* ordered Zr₀.₅Ti₀.₅B (Amm2), (001) surface plane: r2SCAN (remark: on the Ti side of (001), with the saddle 0.32 eV below the gas) DFT-r2SCAN reaction barrier for NH₃ dissociation starting from the free molecule and clean surface 0.00 eV